Calculated properties

Crystal & Space group & Functional & Remark & Result \\
\hline
BaCuO$_{5}$Ru & P-1 & r²SCAN & - & second-order elastic constant C$_{44}$ 51.7 GPa; second-order elastic constant C$_{55}$ 64.3 GPa; second-order elastic constant C$_{66}$ 49.3 GPa; second-order elastic constant C$_{14}$ -4.4 GPa; second-order elastic constant C$_{15}$ 35.5 GPa; second-order elastic constant C$_{16}$ -29.5 GPa \\
AgBS$_{2}$ & C2/c & r²SCAN+rVV10 & - & second-order elastic constant C$_{46}$ -3.2 GPa \\
C$_{6}$H$_{6}$CuN$_{2}$O$_{4}$ & C2/c & r²SCAN+rVV10 & - & second-order elastic constant C$_{46}$ 6.2 GPa \\
Ni2CoSi & P4/mmm & r²SCAN & - & second-order elastic constant C$_{11}$ 338 GPa; second-order elastic constant C$_{12}$ 195 GPa; second-order elastic constant C$_{13}$ 155 GPa; second-order elastic constant C$_{33}$ 398 GPa; second-order elastic constant C$_{44}$ 151 GPa; second-order elastic constant C$_{66}$ 180 GPa \\
Cr$_{2}$MnNbO$_{8}$ & Cmmm & r²SCAN+U & - & second-order elastic constant C$_{44}$ 124 GPa; second-order elastic constant C$_{55}$ 101 GPa; second-order elastic constant C$_{66}$ 41.7 GPa \\
BiCa$_{2}$PSr & P4/mmm & r²SCAN+rVV10 & - & second-order elastic constant C$_{11}$ 103 GPa; second-order elastic constant C$_{12}$ 10.0 GPa; second-order elastic constant C$_{13}$ 5.7 GPa; second-order elastic constant C$_{33}$ 98.6 GPa; second-order elastic constant C$_{44}$ 18.6 GPa; second-order elastic constant C$_{66}$ 23.3 GPa \\
C8HCsN4O2 & P-1 & r²SCAN+rVV10 & - & second-order elastic constant C$_{11}$ 29.3 GPa; second-order elastic constant C$_{12}$ 15.9 GPa; second-order elastic constant C$_{13}$ 12.3 GPa; second-order elastic constant C$_{22}$ 17.8 GPa; second-order elastic constant C$_{23}$ 11.7 GPa; second-order elastic constant C$_{33}$ 37.7 GPa \\
Ru2Rh9Pt & P4/mmm & r²SCAN & - & second-order elastic constant C$_{11}$ 462 GPa; second-order elastic constant C$_{12}$ 209 GPa; second-order elastic constant C$_{13}$ 203 GPa; second-order elastic constant C$_{33}$ 456 GPa; second-order elastic constant C$_{44}$ 196 GPa; second-order elastic constant C$_{66}$ 209 GPa \\
CaMnOS & Cmc2$_{1}$ & r²SCAN & - & second-order elastic constant C$_{11}$ 126 GPa; second-order elastic constant C$_{12}$ 61.8 GPa; second-order elastic constant C$_{13}$ 36.2 GPa; second-order elastic constant C$_{22}$ 118 GPa; second-order elastic constant C$_{23}$ 45.5 GPa; second-order elastic constant C$_{33}$ 128 GPa \\
MgP$_{2}$O$_{6}$ (magnesium metaphosphate) & C2/c & r²SCAN & - & second-order elastic constant C$_{11}$ 162 GPa; second-order elastic constant C$_{12}$ 53.2 GPa; second-order elastic constant C$_{13}$ 39.5 GPa; second-order elastic constant C$_{22}$ 138 GPa; second-order elastic constant C$_{23}$ 45.2 GPa; second-order elastic constant C$_{33}$ 223 GPa \\
Ti2Ni2Pt2ZnAl & P-4m2 & r²SCAN & - & second-order elastic constant C$_{11}$ 284 GPa; second-order elastic constant C$_{12}$ 105 GPa; second-order elastic constant C$_{13}$ 186 GPa; second-order elastic constant C$_{33}$ 201 GPa; second-order elastic constant C$_{44}$ 86.4 GPa; second-order elastic constant C$_{66}$ 7.5 GPa \\
Cr$_{2}$CuO$_{5}$ & C2/c & r²SCAN+U & - & second-order elastic constant C$_{44}$ 86.8 GPa; second-order elastic constant C$_{55}$ 86.4 GPa; second-order elastic constant C$_{66}$ 81.0 GPa; second-order elastic constant C$_{15}$ -12.4 GPa; second-order elastic constant C$_{25}$ -12.2 GPa; second-order elastic constant C$_{35}$ -25.5 GPa \\
AuNi$_{8}$ & I4/mmm & r²SCAN & - & second-order elastic constant C$_{11}$ 335 GPa; second-order elastic constant C$_{12}$ 114 GPa; second-order elastic constant C$_{13}$ 167 GPa; second-order elastic constant C$_{33}$ 286 GPa; second-order elastic constant C$_{44}$ 117 GPa; second-order elastic constant C$_{66}$ 61.0 GPa \\
GaPd$_{3}$Sc$_{2}$ & P-3m1 & r²SCAN & - & second-order elastic constant C$_{11}$ 176 GPa; second-order elastic constant C$_{12}$ 108 GPa; second-order elastic constant C$_{13}$ 106 GPa; second-order elastic constant C$_{33}$ 201 GPa; second-order elastic constant C$_{44}$ 4.9 GPa; second-order elastic constant C$_{14}$ -1.3 GPa \\
SbAsS3 & Pnma & r²SCAN+rVV10 & elastically unstable & second-order elastic constant C$_{44}$ -3.7 GPa; second-order elastic constant C$_{55}$ 8.4 GPa; second-order elastic constant C$_{66}$ 23.4 GPa \\
AgCa$_{3}$In$_{2}$ & Cmmm & r²SCAN & - & second-order elastic constant C$_{44}$ 33.2 GPa; second-order elastic constant C$_{55}$ 37.0 GPa; second-order elastic constant C$_{66}$ 1.8 GPa \\
O$_{12}$Se$_{2}$TlV$_{3}$ & P6$_{3}$ & r²SCAN+rVV10 & - & second-order elastic constant C$_{11}$ 116 GPa; second-order elastic constant C$_{12}$ 54.8 GPa; second-order elastic constant C$_{13}$ 21.1 GPa; second-order elastic constant C$_{33}$ 47.8 GPa; second-order elastic constant C$_{44}$ 22.3 GPa \\
Ba$_{4}$In$_{3}$Rh$_{2}$ & C2/m & r²SCAN & - & second-order elastic constant C$_{44}$ 22.5 GPa; second-order elastic constant C$_{55}$ 11.4 GPa; second-order elastic constant C$_{66}$ 14.3 GPa; second-order elastic constant C$_{15}$ 0.5 GPa; second-order elastic constant C$_{25}$ -4.4 GPa; second-order elastic constant C$_{35}$ 1.3 GPa \\
Ba$_{5}$Mo$_{2}$N$_{7}$ & P-1 & r²SCAN & - & second-order elastic constant C$_{45}$ 0.8 GPa; second-order elastic constant C$_{46}$ -1.9 GPa; second-order elastic constant C$_{56}$ 3.4 GPa \\
YZn3Si & I4mm & r²SCAN & - & second-order elastic constant C$_{11}$ 170 GPa; second-order elastic constant C$_{12}$ 56.1 GPa; second-order elastic constant C$_{13}$ 53.8 GPa; second-order elastic constant C$_{33}$ 178 GPa; second-order elastic constant C$_{44}$ 75.5 GPa; second-order elastic constant C$_{66}$ 62.6 GPa \\
La2PtO4 & Cmce & r²SCAN & - & second-order elastic constant C$_{11}$ 184 GPa; second-order elastic constant C$_{12}$ 84.0 GPa; second-order elastic constant C$_{13}$ 84.2 GPa; second-order elastic constant C$_{22}$ 273 GPa; second-order elastic constant C$_{23}$ 123 GPa; second-order elastic constant C$_{33}$ 273 GPa \\
PSSe$_{3}$Y & P-1 & r²SCAN+rVV10 & - & second-order elastic constant C$_{24}$ -1.4 GPa; second-order elastic constant C$_{25}$ -0.1 GPa; second-order elastic constant C$_{26}$ 5.2 GPa; second-order elastic constant C$_{34}$ 3.7 GPa; second-order elastic constant C$_{35}$ -1.1 GPa; second-order elastic constant C$_{36}$ 0.7 GPa \\
Hg$_{3}$Rb$_{2}$Se$_{4}$ & Ibam & r²SCAN+rVV10 & - & second-order elastic constant C$_{11}$ 35.1 GPa; second-order elastic constant C$_{12}$ 22.2 GPa; second-order elastic constant C$_{13}$ 15.2 GPa; second-order elastic constant C$_{22}$ 39.9 GPa; second-order elastic constant C$_{23}$ 19.4 GPa; second-order elastic constant C$_{33}$ 42.9 GPa \\
BaCr$_{2}$FeO$_{8}$ & C2/m & r²SCAN+U & - & second-order elastic constant C$_{46}$ -5.4 GPa \\